First-principles data

We ran GFN1-xTB (tight binding) on InGaN2 (P-4m2) and found that its conventional cell volume is 59.33 Å³ and its number of formula units Z is 1.

We ran DFT-PBEsol on BiSbO₃ (Pna2₁) and found that its unit cell volume is 342.7 Å³ and its number of formula units Z is 4.